{"compound": "Mg2Pd2Pt3", "space_group": "C2/m", "method": "DFT (r2SCAN)", "energy above the convex hull [meV atom⁻¹]": 51, "cohesive energy per atom [eV atom⁻¹]": 4.65, "density of states at the Fermi level [per eV per atom]": 0.66, "band-structure Sommerfeld coefficient γ_band [mJ/(mol K²)]": 10.85, "theoretical density [g/cc]": 13.08, "heat of formation with spin-orbit effects included [eV atom⁻¹]": -0.541}
{"compound": "TbCoSi", "space_group": "Pnma", "method": "DFT (r2SCAN)", "energy above the convex hull [meV atom⁻¹]": 50, "density of states at the Fermi level [per eV per atom]": 0.58, "band-structure Sommerfeld coefficient γ_band [mJ/(mol K²)]": 4.11, "theoretical density [g/cc]": 8.16, "net magnetisation without the 4f contribution [μB per formula unit]": 0.00}
{"compound": "Ta6Nb5Rh", "space_group": "Immm", "method": "DFT (r2SCAN)", "energy above the convex hull [meV atom⁻¹]": 19, "cohesive energy per atom [eV atom⁻¹]": 7.23, "density of states at the Fermi level [per eV per atom]": 0.93, "band-structure Sommerfeld coefficient γ_band [mJ/(mol K²)]": 26.2, "theoretical density [g/cc]": 13.03, "heat of formation with spin-orbit effects included [eV atom⁻¹]": -0.126}
{"compound": "CaPd2Al", "space_group": "P63/mmc", "method": "DFT (r2SCAN)", "energy above the convex hull [meV atom⁻¹]": 50, "cohesive energy per atom [eV atom⁻¹]": 4.27, "density of states at the Fermi level [per eV per atom]": 0.39, "band-structure Sommerfeld coefficient γ_band [mJ/(mol K²)]": 3.68, "theoretical density [g/cc]": 5.97}
{"compound": "Cu2GeTe2Se", "space_group": "Imm2", "method": "r2SCAN+rVV10", "energy above the convex hull [meV atom⁻¹]": 30, "cohesive energy per atom [eV atom⁻¹]": 3.48, "density of states at the Fermi level [per eV per atom]": 0.20, "band-structure Sommerfeld coefficient γ_band [mJ/(mol K²)]": 2.76, "theoretical density [g/cc]": 6.00, "heat of formation with spin-orbit effects included [eV atom⁻¹]": -0.140}
{"compound": "LaNi8P5", "space_group": "Pmmn", "method": "DFT (r2SCAN)", "energy above the convex hull [meV atom⁻¹]": 33, "cohesive energy per atom [eV atom⁻¹]": 4.85, "density of states at the Fermi level [per eV per atom]": 0.55, "band-structure Sommerfeld coefficient γ_band [mJ/(mol K²)]": 18.1, "theoretical density [g/cc]": 7.19}
{"compound": "NiPtZn", "space_group": "Amm2", "method": "DFT (r2SCAN)", "energy above the convex hull [meV atom⁻¹]": 97, "cohesive energy per atom [eV atom⁻¹]": 4.26, "density of states at the Fermi level [per eV per atom]": 0.50, "band-structure Sommerfeld coefficient γ_band [mJ/(mol K²)]": 3.54, "theoretical density [g/cc]": 13.56, "heat of formation with spin-orbit effects included [eV atom⁻¹]": -0.312}
{"compound": "NiInO3", "space_group": "Pnma", "method": "r2SCAN+U", "energy above the convex hull [meV atom⁻¹]": 68, "density of states at the Fermi level [per eV per atom]": 0.14, "band-structure Sommerfeld coefficient γ_band [mJ/(mol K²)]": 1.60, "theoretical density [g/cc]": 7.24}
{"compound": "ordered La3AsSe1.5S0.5", "space_group": "C2/m", "method": "r2SCAN+rVV10", "energy above the convex hull [meV atom⁻¹]": 7, "cohesive energy per atom [eV atom⁻¹]": 5.75, "density of states at the Fermi level [per eV per atom]": 0.41, "band-structure Sommerfeld coefficient γ_band [mJ/(mol K²)]": 5.82, "theoretical density [g/cc]": 6.17}
{"compound": "LaMg8Zn4", "space_group": "I4/mmm", "method": "DFT (r2SCAN)", "energy above the convex hull [meV atom⁻¹]": 0.0, "cohesive energy per atom [eV atom⁻¹]": 1.98, "density of states at the Fermi level [per eV per atom]": 0.30, "band-structure Sommerfeld coefficient γ_band [mJ/(mol K²)]": 9.2, "theoretical density [g/cc]": 3.74}
{"compound": "Co5PdPt6", "space_group": "Cmmm", "method": "DFT (r2SCAN)", "energy above the convex hull [meV atom⁻¹]": 8, "cohesive energy per atom [eV atom⁻¹]": 5.28, "density of states at the Fermi level [per eV per atom]": 0.54, "band-structure Sommerfeld coefficient γ_band [mJ/(mol K²)]": 15.4, "theoretical density [g/cc]": 15.8, "heat of formation with spin-orbit effects included [eV atom⁻¹]": -0.115}
{"compound": "CaInAl", "space_group": "P-6m2", "method": "DFT (r2SCAN)", "energy above the convex hull [meV atom⁻¹]": 89, "cohesive energy per atom [eV atom⁻¹]": 3.08, "density of states at the Fermi level [per eV per atom]": 0.41, "band-structure Sommerfeld coefficient γ_band [mJ/(mol K²)]": 2.88, "theoretical density [g/cc]": 4.07}
{"compound": "ThBiSb", "space_group": "P4/nmm", "method": "r2SCAN+rVV10", "energy above the convex hull [meV atom⁻¹]": 0.0, "cohesive energy per atom [eV atom⁻¹]": 4.74, "density of states at the Fermi level [per eV per atom]": 0.32, "band-structure Sommerfeld coefficient γ_band [mJ/(mol K²)]": 2.25, "theoretical density [g/cc]": 10.14, "heat of formation with spin-orbit effects included [eV atom⁻¹]": -0.836}
{"compound": "Sc3ZrO", "space_group": "Cm", "method": "DFT (r2SCAN)", "energy above the convex hull [meV atom⁻¹]": 34, "cohesive energy per atom [eV atom⁻¹]": 5.38, "density of states at the Fermi level [per eV per atom]": 0.59, "band-structure Sommerfeld coefficient γ_band [mJ/(mol K²)]": 7.00, "theoretical density [g/cc]": 4.19}
{"compound": "Ba4AsBr3", "space_group": "Cmmm", "method": "r2SCAN+rVV10", "energy above the convex hull [meV atom⁻¹]": 19, "cohesive energy per atom [eV atom⁻¹]": 3.95, "density of states at the Fermi level [per eV per atom]": 0.44, "band-structure Sommerfeld coefficient γ_band [mJ/(mol K²)]": 8.32, "theoretical density [g/cc]": 4.97}
{"compound": "ThCu4Si3", "space_group": "P4/mmm", "method": "DFT (r2SCAN)", "energy above the convex hull [meV atom⁻¹]": 24, "cohesive energy per atom [eV atom⁻¹]": 4.82, "density of states at the Fermi level [per eV per atom]": 0.25, "band-structure Sommerfeld coefficient γ_band [mJ/(mol K²)]": 4.80, "theoretical density [g/cc]": 7.64, "heat of formation with spin-orbit effects included [eV atom⁻¹]": -0.379}
{"compound": "HfCo3P2", "space_group": "C2/m", "method": "DFT (r2SCAN)", "energy above the convex hull [meV atom⁻¹]": 38, "cohesive energy per atom [eV atom⁻¹]": 5.35, "density of states at the Fermi level [per eV per atom]": 0.33, "band-structure Sommerfeld coefficient γ_band [mJ/(mol K²)]": 4.74, "theoretical density [g/cc]": 9.61, "heat of formation with spin-orbit effects included [eV atom⁻¹]": -0.797}
{"compound": "Pu2ZnSi3", "space_group": "Fmmm", "method": "DFT (r2SCAN)", "energy above the convex hull [meV atom⁻¹]": 0.0, "cohesive energy per atom [eV atom⁻¹]": 4.24, "density of states at the Fermi level [per eV per atom]": 0.76, "band-structure Sommerfeld coefficient γ_band [mJ/(mol K²)]": 10.74, "theoretical density [g/cc]": 9.01, "heat of formation with spin-orbit effects included [eV atom⁻¹]": -0.574}
{"compound": "Ti4GaAl", "space_group": "C2/m", "method": "DFT (r2SCAN)", "energy above the convex hull [meV atom⁻¹]": 59, "cohesive energy per atom [eV atom⁻¹]": 4.54, "density of states at the Fermi level [per eV per atom]": 0.47, "band-structure Sommerfeld coefficient γ_band [mJ/(mol K²)]": 6.72, "theoretical density [g/cc]": 4.91}
{"compound": "Cr2Pt9Ga", "space_group": "P4/mmm", "method": "DFT (r2SCAN)", "energy above the convex hull [meV atom⁻¹]": 6, "cohesive energy per atom [eV atom⁻¹]": 5.45, "density of states at the Fermi level [per eV per atom]": 1.05, "band-structure Sommerfeld coefficient γ_band [mJ/(mol K²)]": 29.8, "theoretical density [g/cc]": 17.99, "heat of formation with spin-orbit effects included [eV atom⁻¹]": -0.358}
{"compound": "MgMn3Ru3As4", "space_group": "P-6m2", "method": "DFT (r2SCAN)", "energy above the convex hull [meV atom⁻¹]": 59, "cohesive energy per atom [eV atom⁻¹]": 4.19, "density of states at the Fermi level [per eV per atom]": 0.32, "band-structure Sommerfeld coefficient γ_band [mJ/(mol K²)]": 8.4, "theoretical density [g/cc]": 7.79}
{"compound": "CrTi2Se4", "space_group": "C2/m", "method": "DFT (r2SCAN)", "energy above the convex hull [meV atom⁻¹]": 0.0, "cohesive energy per atom [eV atom⁻¹]": 4.47, "density of states at the Fermi level [per eV per atom]": 0.24, "band-structure Sommerfeld coefficient γ_band [mJ/(mol K²)]": 3.99, "theoretical density [g/cc]": 5.41}
{"compound": "WPd2", "space_group": "Immm", "method": "DFT (r2SCAN)", "energy above the convex hull [meV atom⁻¹]": 43, "cohesive energy per atom [eV atom⁻¹]": 5.43, "density of states at the Fermi level [per eV per atom]": 0.55, "band-structure Sommerfeld coefficient γ_band [mJ/(mol K²)]": 3.87, "theoretical density [g/cc]": 14.81, "heat of formation with spin-orbit effects included [eV atom⁻¹]": -0.025}
{"compound": "Cu3OsCl8", "space_group": "C222", "method": "DFT (r2SCAN)", "energy above the convex hull [meV atom⁻¹]": 51, "cohesive energy per atom [eV atom⁻¹]": 3.16, "density of states at the Fermi level [per eV per atom]": 0.27, "band-structure Sommerfeld coefficient γ_band [mJ/(mol K²)]": 7.7, "theoretical density [g/cc]": 4.36, "heat of formation with spin-orbit effects included [eV atom⁻¹]": -0.651}
{"compound": "half-Heusler NbCoSb", "space_group": "F-43m", "measured": "density = 8.853 g/cm³ (half-Heusler, polycrystal, from lattice constant, hot pressed at 1000 C, X-ray density)", "method": "DFT (r2SCAN)", "energy above the convex hull [meV atom⁻¹]": 159, "cohesive energy per atom [eV atom⁻¹]": 4.76, "density of states at the Fermi level [per eV per atom]": 1.14, "band-structure Sommerfeld coefficient γ_band [mJ/(mol K²)]": 8.07, "theoretical density [g/cc]": 8.64, "heat of formation with spin-orbit effects included [eV atom⁻¹]": -0.194}
{"compound": "Zr2ZnAl", "space_group": "I4/mmm", "method": "DFT (r2SCAN)", "energy above the convex hull [meV atom⁻¹]": 68, "cohesive energy per atom [eV atom⁻¹]": 4.49, "density of states at the Fermi level [per eV per atom]": 0.76, "band-structure Sommerfeld coefficient γ_band [mJ/(mol K²)]": 7.12, "theoretical density [g/cc]": 6.07}
{"compound": "La3CuIn3", "space_group": "C2/m", "method": "DFT (r2SCAN)", "energy above the convex hull [meV atom⁻¹]": 46, "cohesive energy per atom [eV atom⁻¹]": 3.80, "density of states at the Fermi level [per eV per atom]": 0.66, "band-structure Sommerfeld coefficient γ_band [mJ/(mol K²)]": 10.92, "theoretical density [g/cc]": 6.67}
{"compound": "Bi2CuSnSe5", "space_group": "Cmc21", "method": "r2SCAN+rVV10", "energy above the convex hull [meV atom⁻¹]": 62, "cohesive energy per atom [eV atom⁻¹]": 3.26, "density of states at the Fermi level [per eV per atom]": 0.28, "band-structure Sommerfeld coefficient γ_band [mJ/(mol K²)]": 5.94, "theoretical density [g/cc]": 7.13, "heat of formation with spin-orbit effects included [eV atom⁻¹]": -0.304}
{"compound": "Co12Pt17", "space_group": "I-43m", "method": "DFT (r2SCAN)", "energy above the convex hull [meV atom⁻¹]": 67, "cohesive energy per atom [eV atom⁻¹]": 5.36, "density of states at the Fermi level [per eV per atom]": 0.71, "band-structure Sommerfeld coefficient γ_band [mJ/(mol K²)]": 48.4, "theoretical density [g/cc]": 16.78, "heat of formation with spin-orbit effects included [eV atom⁻¹]": -0.064}
{"compound": "LaNiGa11", "space_group": "C2/m", "method": "DFT (r2SCAN)", "energy above the convex hull [meV atom⁻¹]": 145, "cohesive energy per atom [eV atom⁻¹]": 3.24, "density of states at the Fermi level [per eV per atom]": 0.35, "band-structure Sommerfeld coefficient γ_band [mJ/(mol K²)]": 10.8, "theoretical density [g/cc]": 6.90}
{"compound": "LaScPd6", "space_group": "P4/mmm", "method": "DFT (r2SCAN)", "energy above the convex hull [meV atom⁻¹]": 9, "cohesive energy per atom [eV atom⁻¹]": 4.90, "density of states at the Fermi level [per eV per atom]": 0.29, "band-structure Sommerfeld coefficient γ_band [mJ/(mol K²)]": 5.36, "theoretical density [g/cc]": 9.98}
{"compound": "Na2PuSnTe4", "space_group": "P2/m", "method": "r2SCAN+rVV10", "energy above the convex hull [meV atom⁻¹]": 22, "cohesive energy per atom [eV atom⁻¹]": 3.39, "density of states at the Fermi level [per eV per atom]": 0.38, "band-structure Sommerfeld coefficient γ_band [mJ/(mol K²)]": 7.12, "theoretical density [g/cc]": 6.03, "heat of formation with spin-orbit effects included [eV atom⁻¹]": -0.947}